First-principles data

hexagonal Dy3AgGeS7 [P63, #173], Sb_Ge by r2SCAN with HSE06 band edges → zero-phonon line (ZPL) for hole capture at q = 0 1.67 eV, reorganization energy for hole capture by the q = 0 defect 0.50 eV, mean energy of the phonons coupled to hole capture by a centre of charge 0 30 meV, lower-bound Huang-Rhys factor for capture of a hole by the defect with charge 0 16.7, classical barrier for nonradiative hole capture in charge state 0 0.67 eV, vertical emission energy for radiative hole capture by the 0 state 1.16 eV
tetragonal zircon BiVO4 [I41/amd], N on O's site by r2SCAN with HSE06 band edges → no-phonon line energy for electron trapping by the defect in charge state 0 2.56 eV, lattice relaxation energy for electron capture by the 0 charge state 1.01 eV, average phonon energy for electron capture in charge state 0 64 meV, lower bound to the Huang-Rhys S factor for electron capture at a centre in charge state 0 15.9, classical electron capture barrier for charge state 0 0.59 eV, free-to-bound emission peak (radiative electron capture, initial q = 0) 1.55 eV